Computed values

Task: estimate the r²SCAN+rVV10 result for orthorhombic CeKSe3Zn [Cmcm, #63].
Answer: distance to the convex hull 26 meV per atom, cohesion energy 4.11 eV per atom and crystallographic density Dx 4.68 g/cm^3

Task: estimate the r2SCAN result for tetragonal AgF6InNa [P4_2nm, #102].
Answer: distance to the convex hull 36 meV per atom, cohesion energy 3.63 eV per atom and crystallographic density Dx 4.65 g/cm^3

Task: estimate the r²SCAN+rVV10 result for triclinic C8H8BrNO [P-1, #2].
Answer: distance to the convex hull 333 meV per atom, cohesion energy 4.77 eV per atom and crystallographic density Dx 1.80 g/cm^3

Q: What does r²SCAN+U+rVV10 give for orthorhombic C2H6MnO6S [Fddd, #70]?
A: The distance to the convex hull is 138 meV per atom and the crystallographic density Dx is 2.46 g/cm^3.

Q: What does r2SCAN give for KBr2F11 [I4/mcm]?
A: The distance to the convex hull is 11 meV per atom, the cohesion energy is 2.25 eV per atom and the crystallographic density Dx is 2.75 g/cm^3.

Task: estimate the r²SCAN+U result for monoclinic Cr2Li4O10Si3 [C2/c, #15].
Answer: distance to the convex hull 67 meV per atom and crystallographic density Dx 3.02 g/cm^3

Q: What does r²SCAN+rVV10 give for rhombohedral CdK2Rb2Sb2 [R-3m, #166]?
A: The distance to the convex hull is 22 meV per atom, the cohesion energy is 2.01 eV per atom, the crystallographic density Dx is 3.08 g/cm^3 and the SOC-corrected formation energy is -0.523 eV per atom.

Task: estimate the r2SCAN result for trigonal Cs2F6Te [P-3m1, #164].
Answer: distance to the convex hull 36 meV per atom, cohesion energy 3.62 eV per atom, crystallographic density Dx 4.64 g/cm^3 and SOC-corrected formation energy -2.617 eV per atom

Task: estimate the r²SCAN+rVV10 result for triclinic I4La [P-1, #2].
Answer: distance to the convex hull 32 meV per atom, cohesion energy 3.39 eV per atom, crystallographic density Dx 5.00 g/cm^3 and SOC-corrected formation energy -1.373 eV per atom

Q: What does r²SCAN+rVV10 give for monoclinic MoOF4 (molybdenum tetrafluoride oxide) [P2_1/c, #14]?
A: The distance to the convex hull is 0.0 meV per atom, the cohesion energy is 4.70 eV per atom and the crystallographic density Dx is 3.71 g/cm^3.

Q: What does r²SCAN+rVV10 give for hexagonal Mo3S6Se2W [P-6m2, #187]?
A: The distance to the convex hull is 10 meV per atom, the cohesion energy is 5.09 eV per atom, the crystallographic density Dx is 6.09 g/cm^3 and the SOC-corrected formation energy is -0.896 eV per atom.

Q: What does r²SCAN+rVV10 give for triclinic C16H15N3S2 [P-1, #2]?
A: The distance to the convex hull is 234 meV per atom, the cohesion energy is 4.94 eV per atom and the crystallographic density Dx is 1.43 g/cm^3.